| formula | symmetry | case | functional | remark | result |
|---|---|---|---|---|---|
| SrNiZnAl2 | No. 107 | with the lattice vectors of SrPtZnAl2 | PET-OMat-S (machine-learned potential) | - | lowest zone-center optical phonon frequency (negative if imaginary) 104.9 1/cm |
| beta-MoNi4 | - | - | r²SCAN | - | elastic constant C16 -42.3 GPa |
| LiPrO2 | No. 14 | nitrogen at the oxygen position, 4e position (0.41, 0.24, 0.98), grown under conditions most conducive to this defect | r2SCAN with HSE06 band edges | - | formation energy in the +3 charge state with the Fermi level at the valence band maximum -1.48 eV; formation energy in the 0 charge state with the Fermi level at the valence band maximum 1.73 eV; formation energy in the -1 charge state with the Fermi level at the valence band maximum 3.74 eV |
| TiRuPtCu | Pmmm | - | r²SCAN | - | 450 nm reflectance 66 %; 550 nm reflectance 65 %; 633 nm reflectance 63 %; 650 nm reflectance 62 % |
| PtBi2 | I4/mmm | (107) surface | r2SCAN+rVV10 | - | surface energy γ 0.43 J m⁻² |
| Ni12AlP3 | No. 123 | - | HISS | - | calculated VBM–CBM gap 0.00 eV |
| BaPtGe2 | No. 63 | - | r²SCAN | - | number of 5p electrons per barium atom in filled states 6.0; occupied Ba 5p band centre relative to E_F -13.93 eV; number of 5d electrons per platinum atom in filled states 9.0; occupied Pt 5d band centre relative to E_F -3.81 eV; number of 4s electrons per germanium atom in filled states 1.6; occupied Ge 4s band centre relative to E_F -8.37 eV |
| Sr2Pd6ZnAs | No. 12 | - | r²SCAN | - | intraband plasma frequency 2.62 eV; rms electron group velocity at E_F 4.14 ×10⁵ m/s; product of electrical resistivity ρ and carrier mean free path λ 32.9 ×10⁻¹⁶ Ω m²; minimum unscreened plasma frequency 1.72 eV; maximum plasma frequency 2.98 eV; resistivity × MFP along the best axis 25.4 ×10⁻¹⁶ Ω m² |
| Sr3Ti2RuO9 | P-3m1 | - | PBEsol | - | D(E) averaged from about 0.4 eV below to about 0.4 eV above E_F 0.222 states/eV per atom; degree of spin polarisation around E_F -30.59 %; maximum site-projected spin moment 1.135 μ_B |
| CoNi2Rh9 | P4/mmm | - | r²SCAN | - | Bader partial charge averaged over Co sites 0.51 e; Bader partial charge averaged over Ni sites 0.27 e; Bader partial charge averaged over Rh sites -0.12 e |
| TlPbCoCl5 | No. 15 | - | r2SCAN+U+rVV10 | - | cell volume per atom 30.1 Å³ per atom |
| MgFeRu3Os2Al2Si7 | P-1 | - | r2SCAN+rVV10 | - | cell volume per atom 13.7 Å³ per atom |
| CdZnO2 | No. 8 | - | r²SCAN | - | convex hull distance ΔE_hull 95 meV atom⁻¹; E_coh 3.41 eV/atom; crystallographic density D_x 6.89 g/cm3 |
| amorphous Al0.56B0.29Ca0.15O1.42 | - | - | r2SCAN+rVV10 | a learned potential made the glass | dens. 2.760 g/cm3; Young's modulus E 89.454 GPa; mean cationic coordination number ⟨CN⟩ 4.360; average bond distance 1.848 Å; formation energy -3.057 eV/atom |
| defect chalcopyrite HgAl2Se4 | I-4 | - | r²SCAN | - | V_zz(Se) -15.4 ×10²¹ V/m²; EFG asymmetry parameter η at the Se site 0.12 |
| CoGe2 | No. 64 | - | r²SCAN | - | axial thermal expansivity (1/a)(da/dT) at 300 K 15.5 ×10⁻⁶ K⁻¹; coefficient of linear thermal expansion (CLTE) parallel to b at 300 K 11.4 ×10⁻⁶ K⁻¹; c-axis CTE at 300 K 11.1 ×10⁻⁶ K⁻¹ |